Computed values

r2SCAN meta-GGA gives cubic GdNi2O4 [Fd-3m] a unit cell volume (56 atoms) of 654.1 Å³.